Simulation summary

r²SCAN+U+rVV10 and HSE06 predicts that VMo2Se2S4 (P3m1) has a largest ω_LO among the polar modes of 465 cm^-1.